Crystal & Symmetry & System & Functional & Remark & Result \\
\hline
Al$_3$CoZr$_2$ & #166 & - & r2SCAN meta-GGA & - & ε′(633 nm) 0.92; imaginary dielectric function ε$_2$(633 nm) 19 \\
RbClF6 & R-3m & - & r2SCAN meta-GGA & doubtful & average electron effective mass 3.00 m_0 \\
MnSc2TiO6 & R3 & - & r2SCAN+U & - & Pugh ratio (K/G) 2.33; longitudinal acoustic velocity 8.11 km/s; transverse sound velocity 4.24 km/s; v$_m$ 4.74 km/s; Debye temperature T$_D$ 629 K; theoretical minimum κ$_L$ 1.8 W/m·K \\
Pt3Ga on Si(110) & - & - & r2SCAN meta-GGA & - & interface energy E$_{int}$ -1.24 J/m² \\
Mg$_3$Li$_4$O$_5$ & #166 & - & r2SCAN meta-GGA & - & calculated band gap 5.7 eV \\
Pd2AlGa & P4/mmm & - & HSE06 hybrid DFT & - & lowest Γ-point phonon frequency excluding acoustic modes (imaginary reported as negative) 80.18 cm⁻¹ \\
NiSrSe$_3$ & #186 & - & AM05 & doubtful & cell volume per atom 22 Å³/atom \\
NiCo$_3$As$_{12}$ & #148 & - & r2SCAN meta-GGA & - & N(E$_F$) 0.29 per eV per atom \\
AlB4N5 & I-4m2 & - & r2SCAN meta-GGA & - & cell volume per atom 7 Å³/atom \\
InAl2Sb3 & Cc & Sb vacancy, site 4a at 0.13 0.09 0.39 & HSE06 hybrid DFT & further charges may be stable & (+1/-1) defect level above the top of the valence band 0.62 eV; (+1/-1) defect level below the bottom of the conduction band 0.99 eV; (-1/-3) defect level above the top of the valence band 1.32 eV; (-1/-3) defect level below the bottom of the conduction band 0.30 eV \\
TbNiSi2 & Cmcm & - & r2SCAN meta-GGA & - & K$_0$ 132 GPa \\
Al$_4$Cu$_2$NiLa & #166 & - & r2SCAN meta-GGA & - & interband part of Im ε(ω) at a photon energy of 0.5 eV 72; interband part of Im ε(ω) at a photon energy of 0.75 eV 44; interband part of Im ε(ω) at a photon energy of 1 eV 24; interband part of Im ε(ω) at a photon energy of 1.25 eV 15; interband part of Im ε(ω) at a photon energy of 1.5 eV 15; interband part of Im ε(ω) at a photon energy of 2 eV 18 \\